Q: What does r2SCAN meta-GGA give for orthorhombic Cu2PbTe2S [Imm2]?
A: The conventional cell volume is 322.1 Å³ and the number of formula units Z is 2.

Task: estimate the DFT (PBE) result for hexagonal Ni3Ce7 [P6_3mc].
Answer: conventional cell volume (20 atoms) 474.0 Å³ and volume per atom 23.70 Å³

Q: What does PET-OMAD-S (machine-learned potential) give for Li6MgCl8 [Fm-3m]?
A: The cell volume is 1054 Å³ and the number of atoms in the cell is 60.

Q: What does r2SCAN meta-GGA give for rhombohedral GaTa2Si [R3m]?
A: The conventional cell volume (hexagonal axes, 12 atoms) is 208.6 Å³.